Computed values

formula	space group	method	remark	result
monoclinic HfScLaCaO₆	P2₁	DFT (r2SCAN)	-	total magnetic moment 0.00 μB per formula unit
cubic CdSm₃N	Pm3̄m	hybrid DFT (HSE06)	4f moments left out	total magnetic moment per formula unit 0.00 μB